Computed values

| crystal | space group | system | functional | remark | result | observed |
|---|---|---|---|---|---|---|
| Ba1 C4 N4 Pb1 S4 | C2, no. 5 | - | HSE06 | - | lowest optical phonon at the zone centre (negative if imaginary) 32.34 cm⁻¹ | - |
| CaZrSi2O7 | C2 | at 300 K | r2SCAN | - | cubic forces at classical thermal displacements percent of harmonic 13; four phonon percent of heat carrying phonons scattering 20; tunnelling percent of conductivity 13 | - |
| La3NiPt | P21/m | - | r2SCAN | - | net spin moment (with spin-orbit coupling) 0.13 μB per formula unit | - |
| CdI2-type SiS2 | - | - | HSE06+D3 | - | electronic permittivity 6.35; lowest optical vibration at Γ 252 cm⁻¹; highest vibration at Γ, with the longitudinal shift 619 cm⁻¹ | - |
| EuPO4 | P21/c | - | PBE | - | isotropic shear modulus 47.2 GPa; isotropic Young's modulus 121 GPa; isotropic Poisson's ratio 0.283; elastic constant C11 199 GPa; elastic constant C12 53.7 GPa; elastic constant C13 62.3 GPa | shear modulus = 63 GPa (monazite), Young's modulus = 162 GPa (monazite) |
| Ir2 Pt1 | Immm, no. 71 | cell parameters taken from Ir2Ni | HISS+SOC | - | computed band gap 0.0 eV | - |
| kermesite (Sb2OS2) | P-1, no. 2 | - | r²SCAN+rVV10 | - | electron mass within layers 2.9 m_e; electron density of states mass 1.6 m_e; effective density of conduction states at 300 K 4.9e+19 per cm³; distance to the next conduction band 0.32 eV; hole mass 1.3 m_e; hole mass within layers 1.9 m_e | - |
| Ca1 Rh2 Zn3 | P6/mmm, no. 191 | - | r2SCAN | - | permittivity at 633 nm (ε1) -2.6; permittivity at 633 nm (ε2) 11 | - |
| Sr7Sn(BO3)6 | R-3 | - | r2SCAN | - | nearest neighbours (B–O) 1.36 Å; nearest neighbours (Sn–O) 2.06 Å; nearest neighbours (Sr–O) 2.49 Å | - |
| tetragonal PbTiO3 | P4mm, no. 99 | T/K = 600 | r2SCAN | - | median free path (heat carriers) 6.0 nm; median speed (heat carriers) 2.9 km/s; median lifetime (heat carriers) 3.4 ps | - |
| Mg3 Pt2 Sc3 | P-62m, no. 189 | - | r2SCAN | - | states at the Fermi level per eV per atom of its element (Sc 3d) 0.91; states at the Fermi level per eV per atom of its element (Pt 5d) 0.12 | - |
| Au1 Ca1 Sn1 Zn2 | I4mm, no. 107 | - | r2SCAN | - | electrons per atom (filled shells, Au 5d) 9.8; band centre from the Fermi level (filled shells, Au 5d) -4.91 eV; electrons per atom (filled shells, Zn 3d) 10; band centre from the Fermi level (filled shells, Zn 3d) -7.42 eV; electrons per atom (filled shells, Sn 5s) 1.7; band centre from the Fermi level (filled shells, Sn 5s) -7.49 eV | - |
| CsNpBr6 | R-3m | - | r²SCAN+rVV10 | - | hole mass (in the ab plane) 3.8 m_e; hole mass (along c) 13 m_e | - |
| Cl6 Ir1 Li1 Rb1 | P312, no. 149 | - | r²SCAN+rVV10 | - | computed band gap 0.1 eV | - |
| Gd1 Ir1 | Cmcm, no. 63 | - | r2SCAN | with spin-orbit coupling | energy above competing phases 57 meV/atom | - |
| Ba1 Mn1 S2 | P4/nmm, no. 129 | - | r²SCAN+rVV10 | - | formation energy -1.8 eV/atom | - |